DFT results

With r2SCAN meta-GGA, we obtain for Am(BH4)2 [Fdd2] a mean Bader effective charge Q_B of Am of 1.57 e, a mean Bader effective charge Q_B of B of 1.78 e and a mean Bader effective charge Q_B of H of -0.64 e.

With HSE06 hybrid DFT, we obtain for Ga3FeN4 (gallium iron nitride) [No. 215] (remark: not the ground state) a magnetic moment per atom of 0.62 μB/atom.

Calculations on zirconium at the lanthanum position (Zr_La) in LaBi3Te6 (lanthanum bismuth telluride) [No. 11] with r²SCAN+rVV10 with HSE06 band edges yield a number of unpaired electrons in the +1 charge state of 0.00 and a number of unpaired electrons in the 0 charge state of 1.

Calculations on Nb2AuC [R-3m] with DFT-LDA yield an electronic density of states near the Fermi level (within about 0.2 eV) of 0.488 states/eV per atom and a Fermi-surface average of v_F of 4.838 10⁵ m/s.

Calculations on the 121Sb Mössbauer spectrum of Yb2Rb2SbAs [No. 99] with r²SCAN+rVV10 yield a δ_IS (Sb, rel. to InSb) of 1.39 mm/s, an eQV_zz(Sb) of -3.05 mm/s, a V_zz(Sb) of 6.95 ×10²¹ V/m² and a η of the EFG at Sb of 0.00.

With r2SCAN meta-GGA, we obtain for MgZn2O3 (magnesium zinc oxide) [No. 156] a length of lattice vector a of 3.250 Å, a lattice parameter c of 15.49 Å, a theoretical density of 4.758 g/cm^3, a mean nearest-neighbour distance of 1.970 Å, a minimum first-shell distance around Mg of 1.959 Å and a maximum first-shell bond length around magnesium of 1.981 Å.

Calculations on CsBiS2 (cesium bismuth sulfide) [No. 160] with DFT-LDA yield a lowest zone-centre optic mode frequency (negative when imaginary) of 49.14 cm⁻¹.

Calculations on La3SbN2 [No. 59] with r2SCAN meta-GGA yield an elastic stiffness constant C11 of 113 GPa, an elastic stiffness constant C12 of 51.4 GPa, an elastic stiffness constant C13 of 59.9 GPa, an elastic stiffness constant C22 of 140 GPa, an elastic stiffness constant C23 of 40.8 GPa and an elastic stiffness constant C33 of 81.8 GPa.

With EAM (force field), we obtain for Zr4PtCu intermetallic [No. 97] a mean atomic volume of 19.6 A^3/atom.

With r²SCAN+rVV10, we obtain for amorphous Hf0.62Ta0.22Si0.16O2.11 (remark: a learned potential made the glass) an ε_∞ of 4.04 and a static dielectric constant of 17.1.

With r2SCAN meta-GGA, we obtain for Zr8PdAs3Te9 [No. 166] a magnetic moment per atom of 0.00 μB/atom.

Calculations on a native oxygen interstitial (O_i) in β-VAgO3 [No. 8] (in equilibrium with the phases into which the crystal would decompose) with r²SCAN with HSE06 band edges yield a formation energy at the VBM for charge state 0 of 1.92 eV and a formation energy at the VBM for charge state -2 of 5.56 eV.

With r2SCAN meta-GGA, we obtain for Pd3Au2Zn4 intermetallic [No. 12] an elastic stiffness constant C46 of -11.0 GPa.

With r2SCAN meta-GGA, we obtain for SrPdGaGe2 [I-4m2] an absolute value of the nuclear quadrupole coupling constant of palladium of 53.6 MHz, a highest zero-field quadrupole resonance frequency of the Pd nuclei of 16.1 MHz, a V_zz(Ga) of -4.41 ×10²¹ V/m², a η of the EFG at Ga of 0.00, an absolute value of the nuclear quadrupole coupling constant of gallium of 18.2 MHz and a highest zero-field quadrupole resonance frequency of the Ga nuclei of 9.12 MHz.

With r2SCAN meta-GGA, we obtain for YSnS (yttrium tin sulfide) [No. 129] a reflectance at a wavelength of 450 nm of 34 %, a reflectance at a wavelength of 550 nm of 38 %, a reflectance at a wavelength of 633 nm of 54 % and a reflectance at a wavelength of 650 nm of 54 %.

Calculations on amorphous Sn42In37Zn21 oxide with r²SCAN+rVV10 (remark: a learned potential made the glass; this method failed its lab check; its conductivities tend to be low) yield a thermal conductivity at 600 K from Allen-Feldman theory of 0.894 W/m·K.

Calculations on KNbO8P2 [No. 14] with r2SCAN meta-GGA yield an elastic stiffness constant C11 of 80.5 GPa, an elastic stiffness constant C12 of 14.7 GPa, an elastic stiffness constant C13 of 16.5 GPa, an elastic stiffness constant C22 of 80.6 GPa, an elastic stiffness constant C23 of 23.7 GPa and an elastic stiffness constant C33 of 42.0 GPa.

With r2SCAN meta-GGA, we obtain for Nd2Zn6Ge3 (neodymium zinc germanide) [No. 189] a reflectance at a wavelength of 450 nm of 61 %, a reflectance at a wavelength of 550 nm of 60 %, a reflectance at a wavelength of 633 nm of 60 % and a reflectance at a wavelength of 650 nm of 60 %.

Calculations on GaVO4 (gallium vanadium oxide) [No. 63] (-1.5% uniaxial strain along [100]) with HSE06 hybrid DFT yield a length of lattice vector a of 5.485 Å, a cell length b of 8.302 Å, a lattice parameter c of 6.080 Å, a theoretical density of 4.430 g/cm^3, a mean nearest-neighbour distance of 1.739 Å and a minimum first-shell distance around O of 1.641 Å.

Calculations on a (001) slab of Zr3NbN3 (zirconium niobium nitride) [No. 63] (4.6 Å film) with GGA-PBEsol yield an electronic density of states near the Fermi level (within about 0.2 eV) of 0.491 states/eV per atom.

With HSE06 hybrid DFT, we obtain for Na3FeO4 (sodium iron oxide) [No. 13] a size of the largest magnetic moment inside any iron atomic sphere of 2.69 Bohr magnetons.

Calculations on C11H13ClN2O5S [No. 2] with r²SCAN + SOC yield a valence-band spin splitting of 0.00 meV, a valence-band linear Rashba/Dresselhaus spin-splitting coefficient of 0.00 eV Å, a conduction-electron spin splitting of 0.00 meV and a k-linear conduction-band spin-splitting coefficient of 0.00 eV Å.

Calculations on CsCl-type RhFe with r2SCAN meta-GGA yield a local magnetic moment on Fe of 3.43 Bohr magnetons and a local magnetic moment on Rh of 1.10 Bohr magnetons. Experiment gives it an ordered moment of 3.2 μB (CsCl type, for Fe, antiferromagnetic phase, neutron diffraction) and an ordered moment of 0.9 μB (CsCl type, for Rh, ferromagnetic state above the metamagnetic transition).

With MACE-MPA-0 (machine-learned potential), we obtain for InAg2SnBi [C2/m] a Voigt–Reuss–Hill shear modulus of 8.40 GPa, a polycrystalline Young's modulus (Hill) of 23.64 GPa, a ν (Hill average) of 0.407, a polycrystalline longitudinal elastic wave velocity v_l of 2.540 km/s, a transverse sound velocity v_t of the polycrystalline aggregate of 1.006 km/s and a θ_D^el of 114.1 K.